Calculated properties

compound  space group  method  result
ZrMo2N3  P4/nmm, No. 129  HISS  cell volume 124.8 Å³; number of atoms in the cell 12; volume per atom 10.40 Å³
CaAgP  P-62m, No. 189  PET-MAD-S 1.6+D3(BJ) (machine-learned potential)  cell volume (9 atoms) 175.0 Å³
IrP3O9  P-1, No. 2  r2SCAN+rVV10  cell volume (Z = 2) 347.4 Å³; volume per atom 13.36 Å³
BaGe3Se4  Pm, No. 6  DFT (PBEsol)  cell volume (8 atoms) 201.5 Å³
Ti9Nb  P-6m2  GFN1-xTB (tight binding)  cell volume 171.7 Å³; number of formula units Z 1; volume per atom 17.17 Å³
Ni  Fm-3m  DFT (PBEsol)  cell volume 41.49 Å³; number of atoms in the cell 4
PbZr3O2  P-4m2, No. 115  r2SCAN+rVV10  cell volume (Z = 12) 1228 Å³
Sc2InGaN4  C2, No. 5  DFT (PBE)  cell volume 369.1 Å³; number of formula units Z 4
stannous oxide  Fm-3m, No. 225  rev-vdW-DF2  cell volume 131.9 Å³; number of formula units Z 4; volume per atom 16.48 Å³
ZnPt2Ga  I4/mmm, No. 139  mBEEF  cell volume (Z = 2) 112.2 Å³
SrCoPdAs2  I-4m2, No. 119  r2SCAN meta-GGA  cell volume 196.6 Å³; number of atoms in the cell 10
InAl3N4  P3m1, No. 156  DFT (PBEsol)  cell volume 93.18 Å³; number of formula units Z 1
TeSe2  C2  r2SCAN+D3(BJ)  cell volume (6 atoms) 174.1 Å³
Y3MnFeSb3O14  R-3m, No. 166  r2SCAN meta-GGA  cell volume (hexagonal axes) 813.4 Å³; number of atoms in the cell 66
SrSn4Se5  Immm, No. 71  HSE06 hybrid DFT  cell volume (20 atoms) 562.5 Å³; volume per atom 28.12 Å³
CdZnSe2  Amm2  r2SCAN+D3(BJ)  cell volume (8 atoms) 177.4 Å³; volume per atom 22.17 Å³